Computed values

r2SCAN run on ScNiGe [Pnma, #62], germanium–nickel anti-site defect pair, charge: 0 finished: antisite pair formation energy (nearby sites) = 2.14 eV
r2SCAN run on Nb4VS8 [P63/mmc], Nb and V on each other's sites, charge: 0 finished: antisite pair formation energy (nearby sites) = 1.23 eV
r2SCAN run on La4MnOSe6 [P63mc], La and Mn on each other's sites, charge: 0 finished: antisite pair formation energy (nearby sites) = 2.03 eV
r2SCAN run on MgIn3 [Pm-3m, #221], indium–magnesium anti-site defect pair, charge: 0 finished: antisite pair formation energy (nearby sites) = 0.17 eV
r2SCAN+rVV10 run on Bi3O2S3 [I4/mmm, #139], oxygen–sulfur anti-site defect pair, charge: 0 finished: antisite pair formation energy (nearby sites) = 1.98 eV
r2SCAN+U run on TiVO4 [C2/m], Ti and V on each other's sites, charge: 0 finished: antisite pair formation energy (nearby sites) = 0.09 eV
r2SCAN+rVV10 run on In8SbAs7 [F-43m, #216], arsenic–antimony anti-site defect pair, charge: 0 finished: antisite pair formation energy (nearby sites) = -0.18 eV
r2SCAN run on BiNbO4 [Pnna, #52], bismuth–niobium anti-site defect pair, charge: 0 finished: antisite pair formation energy (nearby sites) = 2.06 eV